Calculated properties

1. Hf2NZr [P63/mmc, hexagonal], (10-16) face: r²SCAN work function 3.30 eV
2. Mo4O16Rb4Th [C2/c, monoclinic]: r2SCAN shifted to the HSE06 gap direct absorption onset at α = 1 μm⁻¹ 5.27 eV, calculated energy difference ΔE (absorption onset minus band gap) 0.12 eV, direct absorption onset at α = 10 μm⁻¹ 5.66 eV, α at 589 nm (direct transitions only) 0.00 per μm, theoretical maximum power conversion efficiency of a 0.5 μm thick solar cell from direct absorption 0.0 %
3. GeLi2S2Se2Sn [Cm, monoclinic]: r²SCAN E_form -0.84 eV/atom
4. B2Fe2O7Sr [R32, rhombohedral]: r2SCAN+U energy above the convex hull 67 meV atom⁻¹, theoretical density 3.03 g/cm3
5. CuHf5Sb3 [P63/mcm, hexagonal]: r²SCAN pressure dependence ∂νi/∂P of the highest-frequency vibration 2.8 cm-1/GPa, mode Grüneisen parameter γ(ω_max) 1.71, lowest Grüneisen parameter among modes from 50 cm-1 upward 1.0, bulk modulus (K) 132 GPa
6. Ba2PbTe3 [Immm, orthorhombic]: r2SCAN+rVV10 VB1–VB2 splitting 0.00 eV
7. LiCoPO4 [C2/c], at 300 K: r2SCAN+U cubic anharmonic force as a percentage of the harmonic force at classical thermal displacements 14, percentage contribution of four-phonon processes to the scattering of heat-carrying phonons 7, wave-like tunneling share of κL in percent 6
8. CrMgO12P4 [C2/c, monoclinic]: HSE size of the largest magnetic moment inside any chromium atomic sphere 3.17 μ_B